First-principles data

Nb2MoIrO8 in Imm2 by sX-LDA → magnetic moment per atom 0.08 Bohr magnetons per atom
Ti2CoRh2CuAl2 in P-4m2 by r2SCAN → magnetic moment per atom 0.00 Bohr magnetons per atom
VSn2PtS8 in P2/m, -2.4% uniaxial strain along [100] by vdW-DF-cx → magnetic moment per atom 0.08 Bohr magnetons per atom
cubic CuCo4Zr in F-43m, No. 216, spins parallel by PBEsol+SOC → magnetic moment per atom 0.68 Bohr magnetons per atom
tetragonal GaNiPdMn in I-4m2, No. 119, +2% biaxial strain in the (001) plane, other dimensions held by PBEsol → magnetic moment per atom 1.02 Bohr magnetons per atom
orthorhombic Ag2TeS in Cmc21, No. 36 by r2SCAN+rVV10 → magnetic moment per atom 0.00 Bohr magnetons per atom
La3AlO in Pm-3m by r2SCAN+rVV10 → magnetic moment per atom 0.00 Bohr magnetons per atom
tetragonal Al4CoFe3 in P4/mmm, No. 123 by r2SCAN → magnetic moment per atom 0.00 Bohr magnetons per atom
Co3Ni3Sn2 in Pm by HISS → magnetic moment per atom 0.71 Bohr magnetons per atom
trigonal NiZn2Ag3Na3O6 in P31m, No. 157 by PBEsol → magnetic moment per atom 0.18 Bohr magnetons per atom
tetragonal lutetium nickel borocarbide in I4/mmm, No. 139 by B3LYP → magnetic moment per atom 0.00 Bohr magnetons per atom
H4CrO2Cl2 in C2/m, spins 120° spiral by LDA → magnetic moment per atom 0.00 Bohr magnetons per atom